When orthorhombic Fe-Co-Pt-Ni compound Fe2CoPt2Ni3 (Pmmm, #47) (-1.5% uniaxial strain along [100]) is calculated with DFT (PBEsol), the net magnetization is 1.29 Bohr magnetons per atom.

We ran r2SCAN meta-GGA on monoclinic Mg2Pt3O8 (magnesium platinum oxide) (C2/m, #12) and found that its vibrational contribution to the free energy at 50 K is 75 meV atom⁻¹, its vibrational contribution to the free energy at 100 K is 73 meV atom⁻¹, its vibrational contribution to the free energy at 200 K is 66 meV atom⁻¹, its vibrational contribution to the free energy at 298 K is 53 meV atom⁻¹, its vibrational contribution to the free energy at 600 K is -24 meV atom⁻¹ and its vibrational contribution to the free energy at 1000 K is -179 meV atom⁻¹.

When tetragonal Ca2RhIr3Si4 (calcium rhodium iridium silicide) (P-4m2, #115) is calculated with r2SCAN meta-GGA, the DOS at EF with SOC is 0.39 per eV per atom and the E_coh (SOC) is 5.69 eV/atom.

When cubic Rb2O (111)/cubic AlAs (111)A is calculated with r²SCAN+rVV10 with HSE06 band edges, the valence band offset (Rb2O relative to AlAs) is 0.904 eV and the conduction band offset (Rb2O relative to AlAs) is 1.67 eV.